Task: estimate the optB86b-vdW result for a sheet of BaSeS [Cmcm] (2 layers).
Answer: calculated VBM–CBM gap 1.2 eV

Task: estimate the HSEsol result for CsCl-type FeAl (remark: without LO-TO splitting).
Answer: highest phonon wavenumber at q = 0 (without LO–TO splitting) 347 1/cm